Computed values

Formula	Symmetry	Theory	Result
YIn3O3	P4/nmm	DFT-r2SCAN	unit cell volume 239.8 Å³; number of formula units Z 2; volume per atom 17.13 Å³
Cd₃HgTe₅Zn	No. 1	DFT-PBEsol	unit cell volume (20 atoms) 658.3 Å³
Ag2CdSiS2Te2	Fmm2	DFT-r2SCAN	unit cell volume 853.9 Å³; number of formula units Z 4; volume per atom 26.68 Å³
NiO₆Ta₂	No. 14	r2SCAN+U	unit cell volume 205.0 Å³; number of formula units Z 2